tetragonal Sc<sub>2</sub>MnB<sub>2</sub> in P4/mbm, No. 127, plane: (0 0 1), along: 1 0 0 / r2SCAN / theoretical shear strength of the (001) planes in the a direction 19.5 GPa / γ at τ<sub>max</sub> 20 %